Computed values

Task: estimate the r2SCAN result for CoCu2GeSe4 in I-4.
Answer: net magnetic moment μ 0.00 μB/atom

Q: What does r2SCAN + SOC give for negative charge carriers (e⁻) in ordered Ba0.5Ca0.5As in P-6m2 (remark: The undoped crystal's own electrons and holes change the coefficient by 10 μV/K or more up to 10¹⁸ per cm³ at 300 K, up to 10¹⁹ at 600 K and up to 10¹⁹ at 900 K, and the second set's often at heavier doping and lower temperature too. Those values hang on the gap, and on giving electrons and holes the same relaxation time. r2SCAN usually makes a gap too narrow. HSE06 gives these bands a gap of 0.44 eV)?
A: The highest power factor normalised by the relaxation time at room temperature is 4.3 ×10¹⁰ W/(m K² s), the highest power factor normalised by the relaxation time at 600 K is 17 ×10¹⁰ W/(m K² s) and the highest power factor normalised by the relaxation time at 900 K is 38 ×10¹⁰ W/(m K² s).

Q: What does r2SCAN+rVV10 give for MgSrBaP2 in Cmc21?
A: The modulus of rigidity (G) is 29.1 GPa, the Young's modulus of elasticity is 72.0 GPa, the negative ratio of transverse to axial strain is 0.24, the density is 3.66 g/cm³, the modulus of hydrostatic compression is 44.4 GPa and the universal elastic anisotropy (A_U) is 0.43.

Task: estimate the r2SCAN result for In3CuRh2Mg3 in P-62m.
Answer: bulk modulus 92 GPa

Q: What does r2SCAN+rVV10 give for KBe2NpBr8 in R-3?
A: The minimum Be–Br interatomic distance is 2.09 Å, the minimum Np–Br interatomic distance is 2.90 Å and the minimum K–Br interatomic distance is 3.70 Å.

Q: What does r2SCAN give for GaAgFr2F6 in Fm-3m?
A: The computed band gap is 3.35 eV.

Task: estimate the r2SCAN+U+rVV10 shifted to the HSE06 gap result for C2H9FeNO7P2 in P-1.
Answer: lowest photon energy with direct absorption coefficient α_dir ≥ 1 μm⁻¹ 4.61 eV, computed excess of the optical onset over the energy gap 0.40 eV, lowest photon energy with direct absorption coefficient α_dir ≥ 10 μm⁻¹ 7.33 eV, coefficient of direct absorption for 589 nm light 0.00 per μm and maximum theoretical PV efficiency for a 0.5-micrometer-thick absorber (direct absorption only) 0.0 %

Q: What does r2SCAN give for Fe8S7Cl in P4mm?
A: The density is 3.77 g/cm³, the energy above the lowest-energy combination of other phases is 73 meV atom⁻¹, the atomisation energy per atom is 4.22 eV atom⁻¹ and the DOS(E_F) is 0.33 per eV per atom.

Experimentally, Ag0.5Au0.5 (alloy, Fm-3m) has a formation enthalpy of -0.95 kcal/mol, or -0.0412 eV/atom (solid solution).
Task: estimate the RPA@r2SCAN result for AuAg in P21/m (remark: doubtful: it includes the strain energy of another functional's geometry).
Answer: enthalpy of formation -0.06 eV atom⁻¹

Q: What does LDA give for C4H8N2O2Se in P-1 (at 1.5 GPa)?
A: The computed minimum direct band gap is 2.329 eV.

Q: What does r2SCAN+rVV10 give for Ca4PAt5 in C2/m?
A: The ΔE_hull is 12 meV atom⁻¹, the density is 5.54 g/cm³ and the DFT+SOC formation energy is -1.451 eV atom⁻¹.

Q: What does r2SCAN+rVV10 give for C18H20CuN4O6(010) surface in P-1 (H termination above O (out of COH), N, H, C, CH (out of COH), CH, C and C)?
A: The direction-averaged surface stress (tensile positive) is 0.1 N/m.

Task: estimate the BEEF-vdW result for Ni2NbTi3 in P4/mmm.
Answer: enthalpy of formation -0.22 eV atom⁻¹

Q: What does r2SCAN give for Co2Mg3Nd4 in P2/m (remark: metallic, and in good metals electrons carry most of the heat)?
A: The Pugh's ductility index (B/G) is 2.06, the compressional wave velocity is 3.51 km/s, the shear wave velocity is 1.90 km/s, the mean sound speed is 2.12 km/s, the T_D is 213 K and the amorphous limit of the lattice thermal conductivity is 0.46 W/mK.

Q: What does r2SCAN+rVV10 give for PtSe2(0001)/BaO2(001) (remark: this method failed a lab check: work of separation)?
A: The separation work is 0.379 J m-2.

Task: estimate the PBEsol+DMFT result for WTiAs2 in Pmc21.
Answer: largest paramagnetic-state d-shell local moment at long times 0.073 Bohr magnetons, highest instantaneous on-site magnetic moment of the d electrons 1.608 Bohr magnetons and mass enhancement factor 1.072

Q: What does r2SCAN give for GaNiTb in Pnma?
A: The average Bader charge of Tb is 1.46 e, the average Bader charge of Ni is -0.94 e and the average Bader charge of Ga is -0.52 e.

Task: estimate the r2SCAN + SOC result for Sc2Ba3O5S in P4/mmm.
Answer: VB spin splitting 0.00 meV, valence-band spin-splitting constant 0.00 eV Å, spin-orbit-induced spin splitting in the conduction band 0.00 meV and conduction-band spin-splitting constant α 0.00 eV Å

Task: estimate the PBEsol result for FrRb2TaTe4 in P-42m (P222 order with 67% unlike pairs).
Answer: atomic volume 44.0 Å³ per atom

Q: What does r2SCAN+rVV10 give for TaMgSbO6 in Cmmm?
A: The atomic volume is 11.2 Å³ per atom.

Q: What does r2SCAN+rVV10 give for Zn2NiCo in P4/mmm?
A: The atomic volume is 11.7 Å³ per atom.

Q: What does r2SCAN+rVV10 give for scheelite-type sodium perrhenate?
A: The atomic volume is 13.3 Å³ per atom.

Task: estimate the r2SCAN result for Ca5SrSe6 in C2/m.
Answer: enthalpy of formation -2.32 eV atom⁻¹

Task: estimate the r2SCAN result for Ti substituting for Ir in IrO2 in Pa-3 (1 in 16).
Answer: mean density of states in a window of roughly ±0.4 eV centred on E_F 0.561 states/eV per atom